At the r²SCAN level, Ca₂MnGe₂ in C2/m shows a n(Mn 3d) per atom summed over filled states of 5.5, a centre of gravity of the occupied Mn 3d states with respect to the Fermi energy of -3.55 eV, a n(Ge 4s) per atom summed over filled states of 1.6, a centre of gravity of the occupied Ge 4s states with respect to the Fermi energy of -8.70 eV, a n(Ge 4p) per atom summed over filled states of 3.8 and a centre of gravity of the occupied Ge 4p states with respect to the Fermi energy of -2.49 eV.
At the r²SCAN level, BaNiRhZn in R3m shows a Ba 5d partial density of states at the Fermi level per eV per Ba atom of 0.27, a Ni 3d partial density of states at the Fermi level per eV per Ni atom of 0.77, a Rh 4d partial density of states at the Fermi level per eV per Rh atom of 0.65 and a Zn 3d partial density of states at the Fermi level per eV per Zn atom of 0.013.
According to r²SCAN, quartz-type BPO₄ (at T = 300 K) has a 50% thermal conductivity accumulation frequency of 112 1/cm and a 90% thermal conductivity accumulation frequency of 302 1/cm.
At the r²SCAN with HSE06 band edges level, Zr_Lu in Lu₂SiO₅ in P2₁/c (crystallographic site 4e, x/a = 0.36, y/b = 0.14, z/c = 0.01) shows a donor level (1+/0) above Ev of 5.08 eV, a donor level (1+/0) below Ec of 1.27 eV, an acceptor level (0/1−) above Ev of 6.32 eV and an acceptor level (0/1−) below Ec of 0.03 eV.
At the HSE06+D3 level, Ca₄GdO(BO₃)₃ in Cm shows a C33 of 173 GPa, a C44 of 29.4 GPa and a C66 of 54.9 GPa.
At the r²SCAN+rVV10 level, Tl2SeBr4Cl2 in I4/mmm shows a mean Bader charge on thallium atoms of 0.76 e, a mean Bader charge on selenium atoms of 1.01 e, a mean Bader charge on bromine atoms of -0.38 e and a mean Bader charge on chlorine atoms of -0.50 e.
According to r²SCAN+U, Mn₂Te₃O₈ in C2/c (at T = 300 K) has a median free path ℓ of the phonons that carry heat of 20 nm, a v_median of heat-carrying phonons of 1.9 km/s and a median lifetime of heat-carrying phonons of 9.4 ps.
At the r²SCAN+rVV10 level, CuGa₃Al₂O₈ in Imm2 shows a computed max. energy gap near EF of 0.455 eV and a computed highest occupied to lowest unoccupied eigenvalue gap of 0.121 eV.
According to r²SCAN, Mg₂RuO₄ in P4₁22 has a Vzz(Ru) of -5.17 ×10²¹ V/m², a Ru-site field-gradient asymmetry parameter of 0.23, a magnitude of the Ru quadrupole coupling constant of 57.5 MHz and a highest Ru NQR frequency of 17.1 MHz.
According to r²SCAN, SrFeO₄ in I4₁/amd has a K0 of 65 GPa.
According to PBEsol+DMFT, Hf₂Ti₂CN₃ in Cmmm has a largest long-lived d-shell local moment in the paramagnetic state of 0.124 μB, a largest instantaneous d-shell magnetic moment of 1.447 μB and a quasiparticle mass renormalisation of 1.158.
According to r²SCAN, Sr₃In₅ in Cmcm has a shear modulus of elasticity of 25.2 GPa, an E of 61.7 GPa, a Poisson ratio of 0.22, a mass per unit volume of 5.54 g/cm^3, a bulk modulus (K) of 37.1 GPa and an AU of 0.09.
At the r²SCAN+rVV10 level, amorphous Ge31Sb31Se38 (remark: a learned potential made the glass; this method failed its lab check; its conductivities tend to be low) shows a harmonic Allen-Feldman heat conductivity at 300 K of 0.165 W/(m K) and a Dth at 300 K of 0.120 mm²/s.
At the HSE level, CdSbP in Pna21 shows a computed band gap Eg of 1.1 eV.
According to r²SCAN+rVV10, Rb₂NiTiS₄ in P1̄ has a Nv at 300 K of 9.4e+20 per cm³, a separation of the two highest valence bands in the VBM spin channel of 0.00 eV and an energy spacing ΔE between the α- and β-spin valence-band tops of 0.01 eV.
At the r²SCAN+rVV10 level, Mg₂In₂Bi in P4/mbm shows a DOS(EF) (with SOC) of 0.33 per eV per atom.
According to r²SCAN, Ir₃ZnGa₂ in P4/mmm has a lowest optical phonon frequency at Γ (imaginary shown as negative) of 67.30 1/cm.
At the r²SCAN level, CaZn₂TeO₆ in R3 shows an E_hull of 67 meV atom⁻¹, a cohesive energy (E_coh) of 4.26 eV atom⁻¹, a mass per unit volume of 5.55 g/cm^3 and a formation energy with SOC of -1.820 eV atom⁻¹.
According to r²SCAN+rVV10 with HSE06 band edges, LiPd(101̄1) on top of hexagonal GaN(101̄0) (remark: this method failed a lab check: a barrier's change between two metals on one substrate) has a Schottky barrier height for electrons of 1.12 eV and a Schottky barrier height for holes of 2.08 eV.
At the r²SCAN level, LaTa₂Ni₉ in R3̄m shows a volume of 13 Å^3/atom.
According to r²SCAN and r²SCAN+rVV10, AgGaGeSe₄ in I4̄ (remark: signs depend on the cell's orientation) has an ionic part of the EO coefficient r41 of -1.49 pm/V, an ionic part of the EO coefficient r63 of -0.43 pm/V, an ionic part of the EO coefficient r51 of 0.42 pm/V and an ionic part of the EO coefficient r13 of 0.22 pm/V.
At the r²SCAN level, La₃Au₄Zn₂ in Amm2 shows a shear modulus of elasticity of 23.2 GPa, an E of 63.3 GPa, a Poisson ratio of 0.37, a mass per unit volume of 10.5 g/cm^3, a bulk modulus (K) of 78.7 GPa and an AU of 0.53.
According to r²SCAN+U, ZnMn₃O₇ in R3̄ has an average spin moment per Mn atom including induced moments of 3 μB.
According to r²SCAN shifted to the HSE06 gap, Sr₃CaPa₂N₆ in C2/m has a refractive index (589 nm, 9° from c) of 2.58, a n (λ = 589 nm, E nearly ⊥ bc) of 2.69 and a RI at 589 nm (along b) of 2.75.